Simulation summary

According to Meep, on r2SCAN, orthorhombic GdCu4Ga (space group Cmmm) has a wire-grid extinction ratio at 248 nm of 25.3 dB and a wire-grid transmittance at 248 nm of 46 %.
According to Meep, on r2SCAN, hexagonal Nb15Si4N21 (space group P-6m2) (gap: HSE06, wavelength: 248, period: 100, width: 30, height: 150) has a wire-grid extinction ratio at 248 nm of 46.3 dB and a wire-grid transmittance at 248 nm of 41 %.
At the Meep, on r2SCAN+rVV10 level, inverse perovskite Ba3PbO (space group Pm-3m) shows a wire-grid extinction ratio at 248 nm of 15.7 dB and a wire-grid transmittance at 248 nm of 40 %.
At the Meep, on r2SCAN level, orthorhombic Ca3Au2Bi2 (space group Cmmm) shows a wire-grid extinction ratio at 248 nm of 20.3 dB and a wire-grid transmittance at 248 nm of 43 %.
According to Meep, on r2SCAN+U, cubic ErCu6O8Cl (space group Fm-3m) has a wire-grid extinction ratio at 248 nm of 7.1 dB and a wire-grid transmittance at 248 nm of 58 %.